WCoRh in Imm2 by r2SCAN → volume of the conventional unit cell (6 atoms) 80.99 Å³
wurtzite aluminum antimonide by PET-OMat-S (machine-learned potential) → volume of the conventional unit cell 120.9 Å³, number of formula units Z 2
CaNbO2 in R-3m by PBEsol → volume of the conventional unit cell (hexagonal axes) 138.3 Å³, number of atoms in the cell 12
CrTiO3 in C2 by r2SCAN+U → volume of the conventional unit cell 205.6 Å³, number of formula units Z 4
Mo2Se5 in P1 by r2SCAN+rVV10 → volume of the conventional unit cell 1536 Å³, number of formula units Z 10, volume per atom 21.94 Å³
Mn3CrTe4 in P-3m1 by r2SCAN → volume of the conventional unit cell (Z = 1) 192.2 Å³
Mo2PdSi3 in Amm2 by r2SCAN → volume of the conventional unit cell 168.1 Å³, number of atoms in the cell 12, volume per atom 14.01 Å³
Te2SO7 in Pmn21 by r2SCAN+D4 → volume of the conventional unit cell (20 atoms) 287.8 Å³, volume per atom 14.39 Å³
LiVPtZn in F-43m by r2SCAN+rVV10 → volume of the conventional unit cell (Z = 4) 211.0 Å³
RbAg2YCl6 in R-3 by r2SCAN → volume of the conventional unit cell (hexagonal axes, Z = 3) 949.2 Å³, volume per atom 31.64 Å³
TiCo2PdSi8 in P4/mmm by MACE-MPA-0 (machine-learned potential) → volume of the conventional unit cell 173.9 Å³, number of formula units Z 1, volume per atom 14.49 Å³
RuCu2Al6 in P-3m1 by PET-MAD-S 1.6 (machine-learned potential) → volume of the conventional unit cell (Z = 1) 146.1 Å³
Zr2Cd in I4/mmm by SG4 → volume of the conventional unit cell (Z = 2) 128.9 Å³
Mo2Al in Fmmm by PBEsol → volume of the conventional unit cell 181.6 Å³, number of formula units Z 4
zinc-blende ZnS in F-43m by TPSS → volume of the conventional unit cell (8 atoms) 160.1 Å³
Ba5Ga6O14 in Cmc21 by r2SCAN → volume of the conventional unit cell 1621 Å³, number of atoms in the cell 100
RuPb8 in P-62m by rev-vdW-DF2 → volume of the conventional unit cell (9 atoms) 271.9 Å³
Ag2AuSn in F-43m by PET-MAD-S 1.6 (machine-learned potential) → volume of the conventional unit cell 303.8 Å³, number of formula units Z 4, volume per atom 18.99 Å³
TlAlPAs in R3m by LDA → volume of the conventional unit cell (hexagonal axes) 290.0 Å³, number of formula units Z 3
L12 Ni3Sn in Pm-3m by LDA → volume of the conventional unit cell 48.14 Å³, number of atoms in the cell 4
Re4S5Se2Te in P3m1 by rev-vdW-DF2 → volume of the conventional unit cell 228.7 Å³, number of atoms in the cell 12, volume per atom 19.06 Å³
Sr2Pd6Ga in C2/m by PET-OMAD-S (machine-learned potential) → volume of the conventional unit cell (Z = 2) 334.6 Å³, volume per atom 18.59 Å³
SrZrGa2Pb2 in Amm2 by PET-OMat-S (machine-learned potential) → volume of the conventional unit cell (12 atoms) 327.4 Å³
Lu8AsP3Sb4 in I4/mmm by r2SCAN → volume of the conventional unit cell 795.6 Å³, number of formula units Z 2